We ran r²SCAN+rVV10 on ordered Ba<sub>3</sub>RhI<sub>0.5</sub>Br<sub>1.5</sub> in C2/m and found that its plasma energy is 2.00 eV, its Fermi velocity v<sub>F</sub> (rms) is 3.15 ×10⁵ m/s, its resistivity–mean free path product (ρλ) is 41.2 ×10⁻¹⁶ Ω m², its lowest plasma frequency ω<sub>p</sub> is 0.64 eV, its max. plasma freq. is 3.17 eV and its figure of merit ρλ along the optimal transport axis is 17.1 ×10⁻¹⁶ Ω m².

We ran r²SCAN on RbGaH<sub>2</sub>AsO<sub>4</sub>F<sub>3</sub> in C2/c and found that its electric field gradient V<sub>zz</sub> at As is -4.33 ×10²¹ V/m², its arsenic electric field gradient (EFG) asymmetry parameter is 0.84, its magnitude of e²qQ/h at the As site is 32.6 MHz and its frequency of the uppermost As NQR line is 18.1 MHz.

When MnIrCoGe in F-43m is calculated with PBEsol, the magnetic moment is 1.25 μ_B/atom.

We ran r²SCAN+U+rVV10 on CsWCl6 in C2/c and found that its F<sub>vib</sub> including zero-point energy at 50 K is 28 meV atom⁻¹, its F<sub>vib</sub> including zero-point energy at 100 K is 22 meV atom⁻¹, its F<sub>vib</sub> including zero-point energy at 200 K is -2 meV atom⁻¹, its F<sub>vib</sub> including zero-point energy at 298 K is -37 meV atom⁻¹, its F<sub>vib</sub> including zero-point energy at 600 K is -188 meV atom⁻¹ and its F<sub>vib</sub> including zero-point energy at 1000 K is -446 meV atom⁻¹.

We ran r²SCAN with HSE06 band edges on a Ho dopant on a Cd site in AgCuCdSiS<sub>4</sub> in I-4 (in the growth limit that most favours this defect) and found that its E<sub>f</sub>(q = +1, E<sub>F</sub> = E<sub>VBM</sub>) is 0.11 eV, its E<sub>f</sub>(q = 0, E<sub>F</sub> = E<sub>VBM</sub>) is 2.19 eV and its E<sub>f</sub>(q = -1, E<sub>F</sub> = E<sub>VBM</sub>) is 4.95 eV.

When a Sc dopant on a vanadium site in orthorhombic divanadium pentoxide in Pmmn (substituted fraction x = 1/8) is calculated with N12 (remark: doubtful: the run may have ended in a false, metastable or unconverged electronic or spin state), the total magnetic moment per cell is 0.000 μB and the highest spin moment of any atom is 0.002 μB.

When ZrMnRh<sub>4</sub>Zn<sub>2</sub> in P4/mmm is calculated with r²SCAN, the shear modulus is 75.1 GPa, the elastic modulus is 199 GPa, the transverse contraction ratio is 0.32, the density is 9.90 g/cm^3, the bulk modulus is 187 GPa and the universal elastic anisotropy (A<sub>U</sub>) is 0.68.

When CsAgTiF<sub>6</sub> in P312 is calculated with r²SCAN, the ΔE<sub>hull</sub> is 30 meV atom⁻¹, the atomization energy per atom is 4.55 eV atom⁻¹ and the density is 3.60 g/cm^3.

When CsHgBr<sub>3</sub> in P3<sub>1</sub>21 is calculated with r²SCAN and r²SCAN+rVV10 (remark: signs depend on the cell's orientation), the r<sub>11</sub>^el is 0.00 pm/V and the r<sub>41</sub>^el is 0.00 pm/V.

We ran r²SCAN with HSE06 band edges on a Te monovacancy in ordered CuAlTe<sub>0.5</sub>Se<sub>1.5</sub> in C2 (in the growth limit that most favours this defect) and found that its E<sub>f</sub>(q = +2, E<sub>F</sub> = E<sub>VBM</sub>) is 1.42 eV, its E<sub>f</sub>(q = +1, E<sub>F</sub> = E<sub>VBM</sub>) is 2.51 eV, its E<sub>f</sub>(q = 0, E<sub>F</sub> = E<sub>VBM</sub>) is 2.71 eV, its E<sub>f</sub>(q = -1, E<sub>F</sub> = E<sub>VBM</sub>) is 3.99 eV and its E<sub>f</sub>(q = -2, E<sub>F</sub> = E<sub>VBM</sub>) is 5.87 eV.

We ran HSE06 on RbLaO<sub>2</sub> in R-3m and found that its ε<sub>inf</sub> is 3.37, its index of refraction is 1.84, its optical anisotropy Δn is 0.132, its sub-bandgap reflectance is 0.087 and its clamped-ion polarisability is 8.34 Å³ per formula unit.

When SrY<sub>5</sub>Bi<sub>6</sub> in C2/m is calculated with r²SCAN+rVV10, the DOS at the Fermi level is 0.21 per eV per atom.

When Ag<sub>2</sub>InSbO<sub>6</sub> in Fmmm is calculated with r²SCAN+rVV10, the maximum magnetic moment on an individual atom is 0.22 μB, the saturation magnetic polarisation J<sub>s</sub> is 0.00 T and the E(lowest non-FM order) − E(FM) is -10 meV per magnetic atom.

When NbV<sub>2</sub>In in P4/mmm is calculated with r²SCAN, the free-carrier plasma energy without interband screening is 2.27 eV, the smallest eigenvalue of the unscreened plasma frequency tensor is 1.52 eV, the ħω of the lowest plasmon is 14.90 eV, the solar absorptance α<sub>s</sub> (opaque) is 46 %, the luminous transmittance T<sub>lum</sub> for a 10 nm thin film is 16 % and the hyperbolic bandwidth is 0.00 eV.

We ran r²SCAN+U on PbMn<sub>2</sub>F<sub>8</sub> in I-42m and found that its n-type DOS effective mass is 5.5 m_0, its effective density of states in the conduction band at room temperature is 3.2e+20 per cm³, its E(next same-spin CB) − E(lowest CB) is 0.00 eV, its energy distance to the bottom of the conduction band of opposite spin is 2.13 eV, its valence-band hole effective mass is 5.7 m_0 and its hole density-of-states effective mass is 4.9 m_0.

We ran r²SCAN+U on SrCa7Mn7CrO21 in P1 and found that its magnetic moment is 0.57 μ_B/atom.

When L12 Cu3Al in Pm-3m is calculated with r²SCAN, the c<sub>44</sub> is 99.55 GPa, the VRH Poisson's ratio is 0.351, the longitudinal sound velocity v<sub>l</sub> (polycrystalline) is 5.335 km/s, the polycrystalline transverse sound velocity is 2.554 km/s and the Θ<sub>D</sub> (elastic) is 372.4 K.

We ran r²SCAN on TaFeNiAl in F-43m and found that its incompressibility is 203 GPa.

When Mo<sub>2</sub>Pd<sub>3</sub> in I4/mmm is calculated with MEAM (force field) (remark: doubtful: it relaxed to a cell whose proportions differ from the given one's by over 8%; without LO-TO splitting), the highest Γ-point phonon frequency is 283 cm⁻¹.

When a native S interstitial in ordered Hg<sub>0.5</sub>Cd<sub>0.5</sub>S in Pna2<sub>1</sub> (in the growth limit that most favours this defect) is calculated with r²SCAN+rVV10 with HSE06 band edges, the midgap formation energy is 1.26 eV.

We ran r²SCAN on Ca4AuCu in I422 (-2% biaxial strain in the (001) plane) and found that its lowest Γ-point phonon frequency excluding acoustic modes (imaginary reported as negative) is -32.16 cm⁻¹.

When BaCa<sub>4</sub>Co<sub>2</sub>N<sub>4</sub> in P4/ncc (temp. 300 K) is calculated with r²SCAN, the median mean free path (MFP) of heat-conducting phonons is 34 nm, the median speed of heat-carrying phonons is 2.7 km/s and the thermal-conductivity-weighted median phonon lifetime is 14 ps.

We ran r²SCAN on NbCoRu in C2/m and found that its electric field gradient V<sub>zz</sub> at Nb is 1.16 ×10²¹ V/m², its niobium electric field gradient (EFG) asymmetry parameter is 0.70, its magnitude of e²qQ/h at the Nb site is 9.01 MHz, its frequency of the uppermost Nb NQR line is 1.44 MHz, its electric field gradient V<sub>zz</sub> at Co is -2.88 ×10²¹ V/m² and its cobalt electric field gradient (EFG) asymmetry parameter is 0.88.

When Li<sub>2</sub>SiS<sub>3</sub> in Cmc2<sub>1</sub> is calculated with PBEsol, the lowest Γ-point phonon frequency excluding acoustic modes (imaginary reported as negative) is 85.44 cm⁻¹, the ε<sub>∞</sub> (isotropic average) is 4.481 and the isotropically averaged refractive index n(λ → ∞) is 2.117.

When NbAlB4 in Immm is calculated with r²SCAN, the interband contribution to ε<sub>2</sub> at 0.5 eV is 32, the interband contribution to ε<sub>2</sub> at 0.75 eV is 30, the interband contribution to ε<sub>2</sub> at 1 eV is 28, the interband contribution to ε<sub>2</sub> at 1.25 eV is 25, the interband contribution to ε<sub>2</sub> at 1.5 eV is 22 and the interband contribution to ε<sub>2</sub> at 2 eV is 15.

We ran DD-RSH-CAM on interstitial O in BaAl4O7 in Pmn21 and found that its donor level (1+/0) above E<sub>v</sub> is 2.37 eV, its donor ionization energy (1+/0) is 6.01 eV, its transition level (0/2−) above E<sub>v</sub> is 4.26 eV and its transition level (0/2−) below E<sub>c</sub> is 4.12 eV.

We ran PBEsol on Cd<sub>6</sub>TeS<sub>5</sub> in P1 and found that its density is 5.758 g/cm^3, its nearest-neighbor distance averaged over all atoms is 2.563 Å, its lattice constant a is 4.125 Å, its lattice constant b is 7.039 Å, its c-axis length is 10.38 Å and its average distance between Te and its 4 nearest neighbours is 2.790 Å.

When Ba<sub>6</sub>Sr<sub>3</sub>Ir in Cmcm is calculated with r²SCAN, the 5p orbital population per Ba atom (occupied states) is 6.0, the occupied Ba 5p band centre relative to E<sub>F</sub> is -14.44 eV, the 5d orbital population per Ir atom (occupied states) is 8.9 and the occupied Ir 5d band centre relative to E<sub>F</sub> is -1.92 eV.

We ran r²SCAN+D4 on CdSiF6 in Fm-3m and found that its lowest Γ-point phonon frequency excluding acoustic modes (imaginary reported as negative) is -67.36 cm⁻¹, its ε<sub>∞</sub> (isotropic average) is 1.904, its isotropically averaged refractive index n(λ → ∞) is 1.380 and its n<sub>e</sub> − n<sub>o</sub> is 0.000.

We ran r²SCAN+U on NiScF<sub>5</sub> in C2/c and found that its constant-volume specific heat capacity at 298 K is 0.733 J g⁻¹ K⁻¹.

When Li<sub>5</sub>Ni<sub>3</sub>Sn<sub>2</sub>O<sub>10</sub> in P-1 is calculated with r²SCAN+U, the 3d orbital population per Ni atom (occupied states) is 8.2, the occupied Ni 3d band center relative to the valence band maximum is -3.03 eV, the 5s orbital population per Sn atom (occupied states) is 0.6, the occupied Sn 5s band center relative to the valence band maximum is -6.71 eV, the 5p orbital population per Sn atom (occupied states) is 0.9 and the occupied Sn 5p band center relative to the valence band maximum is -4.43 eV.

When Sn(110) [I4<sub>1</sub>/amd]/SrS(100) [Fm-3m], lattice match 2 is calculated with r²SCAN+rVV10 with HSE06 band edges (remark: this method failed a lab check: a barrier's change between two metals on one substrate), the n-type SBH is 1.64 eV and the p-type SBH is 1.77 eV.